{"formula": "orthorhombic Ca2Ga2O5(010)/cubic zinc sulfide (110) stack", "xc": "r2SCAN+rVV10", "work of separation per unit area [J/m^2]": 1.22, "closest atomic contact across the interface [angstrom]": 1.96, "interfacial dipole shift [eV]": -0.82}